Sc3Ir2Ag [P4/mmm] by PBEsol -> elastic constant C44 66.76 GPa, ν (Hill average) 0.322, polycrystalline P-wave velocity 4.531 km s⁻¹, v_t (polycrystal) 2.320 km s⁻¹, Debye temperature Θ_D from the average sound velocity 299.3 K
tetragonal PtCu2Ag [#119] by PET-OMat-S (machine-learned potential) -> elastic constant C44 51.65 GPa, ν (Hill average) 0.396
Li2HfCl6 [R-3] by PET-OMat-S+D3(BJ) (machine-learned potential) -> elastic constant C44 7.25 GPa, ν (Hill average) 0.231